DFT results

Ag4SnP10 (space group No. 160) by r²SCAN -> P 3p orbital occupancy per atom 3.5, band center ε_3p − EF of occupied P states -4.58 eV
Cs2Sn2Te2Se (space group No. 12) by r2SCAN+rVV10 -> hole effective mass mh* at 4° from [100] 0.29 m_0, hole effective mass along the b axis 0.32 m_0, m* of holes at 4° from the normal to (001) 1.1 m_0